Simulation summary

Na3FeB4O9 (P21/m); r2SCAN+U; formation enthalpy -2.4 eV atom⁻¹
Ti2Ir6B (P4/mmm, no. 123); r²SCAN; formation enthalpy -0.7 eV atom⁻¹
HgCdTe2 (Pna21); HSE06+D3; formation enthalpy -0.3 eV atom⁻¹
SrNi2S3 (P41212, no. 92); r²SCAN; formation enthalpy -1.1 eV atom⁻¹
ZrNiSi (Imm2, no. 44); LDA (remark: doubtful: it includes the strain energy of another functional's geometry); formation enthalpy -0.9 eV atom⁻¹
NaSrCmWO6 (F-43m, no. 216); r²SCAN; formation enthalpy -2.7 eV atom⁻¹
UB2 (P6/mmm); r²SCAN; formation enthalpy -0.6 eV atom⁻¹; vs experiment: formation enthalpy = -39.3 kcal/mol, or -0.568 eV/atom (298 K)
Cr2P5O15 (P2/c, no. 13); r2SCAN+U; formation enthalpy -2.4 eV atom⁻¹
CuTa2O6 (Immm); r2SCAN+U; formation enthalpy -2.7 eV atom⁻¹
Ga3BAs2Sb2 (Pmm2); PBEsol; formation enthalpy 0.0 eV atom⁻¹
orthorhombic gallium ferrite; r2SCAN+U; formation enthalpy -1.9 eV atom⁻¹
Pd12GeBi3 (P4/mmm, no. 123); r²SCAN; formation enthalpy -0.2 eV atom⁻¹